Simulation summary

compound & theory & remark & result \\
\hline
amorphous Si70C22N8 at 2.622 g/cm³ & r²SCAN+rVV10 & a learned potential made the glass & elastic modulus (E) 176.794 GPa; mean bond length 2.094 angstrom; energy of formation from the elements 0.067 eV atom⁻¹; hydrostatic stress (compression positive) -2.315 GPa \\
amorphous Si21C38N27H14 (2.864 g/cc) & r²SCAN+rVV10 & a learned potential made the glass & elastic modulus (E) 271 GPa; mean coordination number (MCN) 3.41; mean bond length 1.633 angstrom; energy of formation from the elements -0.257 eV atom⁻¹; hydrostatic stress (compression positive) 9.7 GPa \\